Computed values

C6Nb3Ta2Ti3 (Pm, #6); HSE; volume of the conventional unit cell: 166.9 Å³; number of atoms in the cell: 14
GdScP2 (R-3m); GGA-PBEsol; unit-cell volume (hexagonal axes, 12 atoms): 243.5 Å³; volume per atom: 20.29 Å³
N2SZr2 (P-3m1, #164); GGA-PBEsol; conventional cell volume (5 atoms): 71.28 Å³
Ag2Mg2Zn (C2/m, #12); r²SCAN; cell volume V: 352.0 Å³; number of atoms in the cell: 20
In3Li2 (R-3m, #166); r²SCAN; unit cell volume (hexagonal axes): 331.5 Å³; number of formula units Z: 3
Ag6CsNa4P4Rb (P2/m, #10); GGA-PBEsol; volume of the conventional unit cell (16 atoms): 375.8 Å³
wurtzite-derived Mg2N3P; GGA-PBEsol; cell volume V (Z = 4): 259.4 Å³
HgZn3Se2Te2 (Pm); BEEF-vdW; unit cell volume (8 atoms): 231.8 Å³
As2Cd3O8 (P-1, #2); HSEsol; conventional cell volume (13 atoms): 182.7 Å³
AuCo4Hf (F-43m, #216); r²SCAN; unit-cell volume (24 atoms): 318.2 Å³; volume per atom: 13.26 Å³
Fe2GaLa (P63/mmc, #194); GGA-PBEsol; cell volume V (Z = 2): 147.2 Å³
TaVN2 (P-6m2); r²SCAN; unit cell volume (Z = 1): 39.06 Å³